Crystal, Space group, Theory, 400–700 nm absorption cross section per volume of a sphere in water in the small-particle limit [μm²/μm³], 700–1350 nm absorption cross section per volume of a sphere in water in the small-particle limit [μm²/μm³]
tetragonal RuMnTa2, "P4/mmm, No. 123", DFT-r2SCAN, 7.6, 5.0
tetragonal Ir2Rh5Cr, "I4/mmm, No. 139", DFT-r2SCAN, 7.3, 1.9
tetragonal Bi2AuPd2, "P4/mbm, No. 127", DFT-r2SCAN, 13, 3.9
tetragonal NiMnCaAs2, "I-4m2, No. 119", DFT-r2SCAN, 18, 8.4
orthorhombic Ga3Mg5La, "Cmcm, No. 63", DFT-r2SCAN, 13, 4.1
cubic Al4ZrCa, "F-43m, No. 216", DFT-r2SCAN, 9.8, 4.5
tetragonal ZnRh4Y3, "P4/mmm, No. 123", DFT-r2SCAN, 22, 6.0
monoclinic In2PtBa2, "C2/m, No. 12", DFT-r2SCAN, 24, 7.9
orthorhombic IrNi2Hf3, "Cmmm, No. 65", DFT-r2SCAN, 16, 6.5
orthorhombic CdPd5, "Cmmm, No. 65", DFT-r2SCAN, 19, 3.6
HfZrNb4, F-43m, DFT-r2SCAN, 9.0, 4.5
Ca3Rh2Ag, P4/mmm, DFT-r2SCAN, 37, 4.7
Ca3Ag4In4, Immm, DFT-r2SCAN, 19, 5.7
trigonal SnPd6Ca2, "P-3m1, No. 164", DFT-r2SCAN, 20, 6.4
tetragonal In3AgBa2Ge4, "P-4m2, No. 115", DFT-r2SCAN, 14, 5.9
monoclinic BiSnAs, "C2/m, No. 12", r2SCAN+rVV10, 10, 6.0
tetragonal IrRh, "P4/mmm, No. 123", DFT-r2SCAN, 6.3, 1.7
Ba3CaGa3, P63/mmc, DFT-r2SCAN, 16, 4.8
Ti4Fe5Al, P4/mmm, DFT-r2SCAN, 6.9, 2.3
orthorhombic InCuMg, "Pnma, No. 62", DFT-r2SCAN, 18, 2.9
Nb5Ga, Cmmm, DFT-r2SCAN, 12, 3.6
orthorhombic Ru5V2P, "Pbam, No. 55", DFT-r2SCAN, 6.1, 1.9
orthorhombic Pt2La2Ge, "Immm, No. 71", DFT-r2SCAN, 15, 4.8
BaYbZn2Sn2, P-3m1, DFT-r2SCAN, 15, 5.2